Fd-3m Ge(110) on F-43m InSb(110) by r2SCAN+rVV10 with HSE06 band edges → valence band offset of the film with respect to the substrate 0.41 eV, conduction band offset of the film with respect to the substrate 0.99 eV [measured: the interface of Ge with InSb: valence band offset 0 eV (in size, (110) face, amorphous Ge on InSb(110), photoemission), conduction band offset 0.5 eV (in size, (110) face, amorphous Ge overlayer, photoemission)]
C₂₃H₁₁F₅O₂S₂ (P1̄, No. 2), 1 GPa by HSE06+D3(BJ) (remark: without LO-TO splitting) → highest Γ-point phonon frequency 3303 cm-1
VMnFeGa (F-43m), double counting: fixed, kelvin: 600 by PBEsol+DMFT at 600 K with a fixed double counting, paramagnetic → paramagnetic DMFT band gap 0.0 eV, DFT+DMFT mass enhancement factor 2.10, γ per formula unit (DMFT) 31.2 mJ/(mol K²), maximum single-axis long-lived local moment of the paramagnetic phase from DMFT 1.30 Bohr magnetons, largest instantaneous local magnetic moment along one axis from DMFT 2.39 Bohr magnetons
Ba₂Fe₃O₈ (P1̄, No. 2), T = 600 K by r2SCAN+U → κ-weighted median phonon group velocity for transport along the least conductive direction 1.8 km s⁻¹, median lifetime of phonons carrying heat along the worst-conducting direction 4.2 ps
Nb₂RuPtSn₂ (I4̄2d, No. 122), (101) surface, top layer a half layer of Pt, then NbSn and Ru, from the bulk band edges by DFT (r2SCAN) → valence band maximum below the vacuum level 4.70 eV
LaRhGa₄Ge₂ (P4/mmm, No. 123) by DFT (r2SCAN) → mass density 7.28 g/cm^3, signed distance to the hull of all other phases (positive above) 23 meV atom⁻¹, cohesive energy per atom 4.11 eV/atom, Fermi-level density of states 0.29 per eV per atom
AuIn₈Sn₂ (C2/m, No. 12) by DFT (r2SCAN) → unscreened plasma energy of the conduction electrons 6.39 eV, unscreened plasma energy (minimum over polarisation directions) 5.34 eV, lowest plasmon energy 11.42 eV, plasmonic quality factor −ε_1/ε_2 at 633 nm 1.4, absorptance averaged over the solar spectrum in the opaque limit 16 %, visible light transmittance of a 10 nm film 14 %
SrZn₂Ge₂ (I4/mmm, No. 139) by DFT (r2SCAN) → product of resistivity and electron mean free path along the least favourable axis 41.0 ×10⁻¹⁶ Ω m²
Zr₄GaP (P4/mcc, No. 124) by DFT (r2SCAN) → zirconium 4d occupation number per atom 3.1, mean energy of the filled zirconium 4d states measured from the Fermi level -1.45 eV, gallium 4s occupation number per atom 1.1, mean energy of the filled gallium 4s states measured from the Fermi level -6.45 eV, gallium 4p occupation number per atom 2.4, mean energy of the filled gallium 4p states measured from the Fermi level -2.12 eV
ScNiAs (Pnma, No. 62) by DFT (r2SCAN) → plasma energy 0.73 eV, v_F,rms 2.90 ×10⁵ m/s, interconnect figure of merit ρλ 295 ×10⁻¹⁶ Ω m², smallest principal plasma frequency 0.49 eV, highest plasma frequency ω_p in any direction 0.97 eV, ρλ along the most favorable axis 180 ×10⁻¹⁶ Ω m²
ZnO (F-43m), interstitial Zn by r2SCAN with HSE06 band edges (remark: further charges may be stable) → (1+/2+) thermodynamic transition level above the valence band edge 2.28 eV, (1+/2+) thermodynamic transition level below the conduction band edge 0.12 eV, (0/1+) thermodynamic transition level above the valence band edge 2.37 eV, (0/1+) thermodynamic transition level below the conduction band edge 0.03 eV
Ca₃Ge₇Si₅O₂₇ (P1, No. 1), Cr at the Ge position (Cr_Ge) by derived from HSE06, and from the study of a defect (r2SCAN, against HSE06's band edges) → distance of the Cr acceptor transition level from the nearest band edge 2.34 eV
Ti₆RhIr (Cmmm, No. 65) by DFT (r2SCAN) (remark: metallic, and in good metals electrons carry most of the heat) → B/G ratio 2.24, speed of longitudinal sound waves 5.72 km s⁻¹, S-wave velocity V_S 3.03 km s⁻¹, average sound velocity 3.38 km s⁻¹, Θ_D 403 K, κ_ph,min 1.0 W m-1 K-1
P6/mmm BaAg₅ (112̄1) on Pmc2₁ AlGaN₂ (100) [wurtzite (11-20)] by r2SCAN+rVV10 → shortest interatomic distance across the interface 2.23 Å, interface dipole barrier -1.24 eV
Cs₂TlMoF₆ (Fm3̄m, No. 225) by r2SCAN+U → molybdenum site moment 1.74 Bohr magnetons, fluorine site moment 0.03 Bohr magnetons
ordered Ba₀.₇₅Sr₀.₂₅Mg (P4/mmm, No. 123), uniaxial [001] strain of -1.5% by DFT-PBEsol → mean density of states in a window of roughly ±0.2 eV centred on E_F 0.831 states/eV per atom, uniaxial stress (+ tensile, − compressive) -0.135 GPa